Calculations on rhombohedral NiSi4Ti (R-3m, rhombohedral) with MACE-MPA-0 (machine-learned potential) yield a unit cell volume (hexagonal axes) of 266.0 Å³ and a number of atoms in the cell of 18.

With optB86b-vdW, we obtain for trigonal As8B2C8Hg (P-3m1, trigonal) a unit cell volume of 490.0 Å³ and a number of atoms in the cell of 19.

With PBE+D3(BJ), we obtain for cubic AlAs2In (F-43m, cubic) a volume of the conventional unit cell of 1659 Å³ and a number of formula units Z of 16.

Calculations on orthorhombic Ag2Ca6Mg (Immm, orthorhombic) with r2SCAN yield a unit cell volume (36 atoms) of 1185 Å³ and a volume per atom of 32.93 Å³.